DFT results

crystal & space group & case & method & remark & result \\
\hline
BaSrMgMoO6 & F-43m & - & GGA-PBEsol & - & formation energy -2.72 eV/atom \\
AgCuS$_6$ & C2/m, #12 & freestanding sheet, 1 layer & r2SCAN+D3(BJ) & doubtful: the cell's symmetry or starting geometry may have kept it from a lower structure & cleavage energy 0.37 J/m2 \\
Y$_8$RhPd$_2$ & C2/m, #12 & - & r²SCAN & - & field gradient Vzz (Rh) -4.48 ×10²¹ V/m²; field gradient's asymmetry (Rh) 0.42; field gradient Vzz (Pd) -8.88 ×10²¹ V/m²; field gradient's asymmetry (Pd) 0.50; quadrupole coupling size (Pd) 142 MHz; highest NQR line (Pd) 40.7 MHz \\
Hf$_4$Fe$_2$Ga$_5$ & P2/m, #10 & - & r²SCAN & - & states at the Fermi level per eV per atom of its element (Hf 5d) 0.57; states at the Fermi level per eV per atom of its element (Fe 3d) 0.69; states at the Fermi level per eV per atom of its element (Ga 4s) 0.025; states at the Fermi level per eV per atom of its element (Ga 4p) 0.27 \\
Rh$_6$Cu$_3$AlIn$_2$ & C2/m, #12 & - & r²SCAN & - & calculated band gap 0.00 eV \\
Pb$_2$CdS$_3$ & P$\bar{3}$m1, #164 & Te substituting for S (TeS) (next to 3 Cd and 3 Pb), 1 in 27 & HSE & - & calculated widest gap near the Fermi level 1.336 eV; calculated gap between filled and empty levels 1.336 eV \\
Ga$_2$Al$_2$P$_3$Sb & P3m1, #156 & - & SevenNet-0 (machine-learned potential) & - & volume 22.6 Å³/atom \\
Sr2GdOsO6 & P21/c & - & r²SCAN & - & distance to the next valence band of its spin 0.10 eV \\
ordered W$_2$Al$_{0.5}$Ga$_{0.5}$ & Cmmm, #65 & - & GGA-PBEsol & doubtful: the average over energy may be far from the value at the Fermi level itself, and can even change the other way & density of states within about 0.4 eV of the Fermi level 0.645 states/eV per atom \\
MgNb$_2$Ni$_3$ & P4/mmm, #123 & +0.8% biaxial strain in the (001) plane & PET-OMAD-S (machine-learned potential) & - & lowest optical phonon at the zone centre (negative if imaginary) 87.04 cm⁻¹ \\
Ti$_5$CoZn$_4$ & P4/mmm, #123 & - & r²SCAN & - & colour CIELAB (L*) 76; colour CIELAB (a*) 1; colour CIELAB (b*) 1; colour CIELAB (C*) 1 \\
LuAlO3 & I4/mcm & - & r²SCAN & - & quadrupole coupling size (Al) 1.96 MHz; highest NQR line (Al) 0.588 MHz \\